| formula | symmetry | functional | result |
|---|---|---|---|
| MoReSi3 | P4/nmm | r2SCAN | unit-cell volume 133.3 Å³; number of formula units Z 2; volume per atom 13.33 Å³ |
| AlGa2Sb3 | I-4m2 | PET-OMat-S (machine-learned potential) | unit-cell volume 361.2 Å³; number of atoms in the cell 12 |
| SrBeF4 | I41/a | r²SCAN0 | unit-cell volume (Z = 4) 289.9 Å³ |
| VW8 | I4/mmm | PET-OMat-S (machine-learned potential) | unit cell volume 285.5 Å³; number of atoms in the cell 18 |